{"formula": "Mg4Ni2O8Si", "sg": "I4/mmm", "case": "transition: Néel", "xc": "r2SCAN+U fit to orders, Monte Carlo", "T_N (fit to magnetic configurations) [K]": 287}